Simulation summary

HSE06 predicts that Zr2LiS4 [P2/m] has a unit cell volume of 143.4 Å³, a number of atoms in the cell of 7 and a volume per atom of 20.49 Å³.
r²SCAN+rVV10 gives BiScGeTe4 [Cm] a unit cell volume (Z = 2) of 449.1 Å³.
PET-MAD-S 1.6+D3(BJ) (machine-learned potential) gives Al8P3As5 [R3m] a unit cell volume (hexagonal axes) of 1041 Å³ and a number of formula units Z of 3.
PBEsol predicts that RbScGaF7 [Amm2] has a unit cell volume (Z = 2) of 268.6 Å³.